Simulation summary

| Crystal | Space group | Functional | Result |
|---|---|---|---|
| BaCuF₃ | Pm-3m, No. 221 | DFT (PBEsol) | volume of the unit cell 73.58 Å³; number of formula units Z 1 |
| SrGa₂Se₄ (strontium selenogallate) | Cccm, No. 66 | r2SCAN+rVV10 | unit cell volume (Z = 4) 743.1 Å³ |
| Mg₄Ga₃InZn₈ | P-1, No. 2 | r2SCAN+D3(BJ) | unit cell volume 266.8 Å³; number of atoms in the cell 16; volume per atom 16.68 Å³ |
| VGe2 | I4/mmm | OFR2 | unit cell volume (Z = 2) 86.06 Å³; volume per atom 14.34 Å³ |
| galena (lead sulfide) | Fm-3m, No. 225 | DFT (PBE) | unit-cell volume 216.0 Å³; number of atoms in the cell 8 |
| RuW₂Ti | Immm, No. 71 | r2SCAN+rVV10 | unit cell volume (Z = 2) 121.1 Å³; volume per atom 15.13 Å³ |
| AgLi₃Se₂ | Ibam, No. 72 | DFT (r2SCAN) | volume of the conventional unit cell (24 atoms) 474.0 Å³ |
| hexagonal YGaO3 | P63cm | DFT (r2SCAN) | cell volume (30 atoms) 368.7 Å³ |
| AlNdGe | I4₁md, No. 109 | revPBE | unit-cell volume 274.4 Å³; number of formula units Z 4 |
| LiSbO₃ (lithium antimonate) | Pnna, No. 52 | DFT (r2SCAN) | conventional cell volume 216.6 Å³; number of atoms in the cell 20; volume per atom 10.83 Å³ |
| V3PdCu | I4mm | DFT (r2SCAN) | unit-cell volume (10 atoms) 132.2 Å³ |
| WBiO₄ | P-1, No. 2 | r2SCAN+U | unit-cell volume (12 atoms) 161.8 Å³; volume per atom 13.48 Å³ |
| GaCdSbS | R3m, No. 160 | r2SCAN+rVV10 | conventional cell volume (hexagonal axes, Z = 3) 321.2 Å³ |
| Ba₂AlNbO₆ (barium aluminum niobate) | Fm-3m, No. 225 | r2SCAN+rVV10 | cell volume (Z = 4) 503.2 Å³ |
| GaBa₂TeS₅ | Cmc2₁, No. 36 | r2SCAN+rVV10 | volume of the unit cell 950.0 Å³; number of atoms in the cell 36 |
| Ni₂PdCo₃Fe₂ | Cmmm, No. 65 | DFT (PBEsol) | unit cell volume (Z = 2) 178.9 Å³ |
| SnPb₅S₂Te₄ | Pm, No. 6 | DFT (r2SCAN) | volume of the unit cell 384.7 Å³; number of atoms in the cell 12; volume per atom 32.06 Å³ |
| Ti₂ZrTe₄ | C2/m, No. 12 | DFT (r2SCAN) | conventional cell volume 360.1 Å³; number of formula units Z 2 |
| RbLiBr2 | Immm | vdW-DF2 | unit cell volume 526.1 Å³; number of atoms in the cell 16 |
| MoTa | Cmmm, No. 65 | DFT-LDA | cell volume 63.86 Å³; number of formula units Z 2; volume per atom 15.96 Å³ |
| Zr3NbC4 | Cmmm | BLYP | unit cell volume (Z = 2) 208.0 Å³ |
| CuBaSiTe₃ | Pc, No. 7 | r2SCAN+rVV10 | unit cell volume (Z = 4) 744.0 Å³; volume per atom 31.00 Å³ |
| Sb₂S₂Se | R-3m, No. 166 | DFT-LDA | unit-cell volume (hexagonal axes, Z = 3) 355.9 Å³ |
| Mg₄SSeTe₂ | Amm2, No. 38 | DFT-LDA | volume of the unit cell 443.9 Å³; number of atoms in the cell 16; volume per atom 27.74 Å³ |
| RbZr3C2O2 | P63/mmc | DFT (PBEsol) | conventional cell volume 223.2 Å³; number of formula units Z 2; volume per atom 13.95 Å³ |
| Au | Fm-3m | AM05 | volume of the unit cell 67.79 Å³; number of atoms in the cell 4; volume per atom 16.95 Å³ |
| Hg₄MgSTe₄ | Imm2, No. 44 | N12 | cell volume V 650.1 Å³; number of formula units Z 2 |
| Al4NP2As | P3m1 | DFT (r2SCAN) | unit cell volume 146.4 Å³; number of atoms in the cell 8 |
| Zn₄V₃ | P6/mmm, No. 191 | HISS | conventional cell volume 99.60 Å³; number of formula units Z 1; volume per atom 14.23 Å³ |
| LaYInZn | F-43m | SCAN+rVV10 | volume of the conventional unit cell (Z = 4) 424.4 Å³ |
| Fe₃Ba₂O₇ | P-42₁m, No. 113 | DFT (r2SCAN) | cell volume (Z = 2) 388.1 Å³ |
| C6H5N2Cl | P-1 | r2SCAN+rVV10 | unit-cell volume (Z = 2) 313.0 Å³ |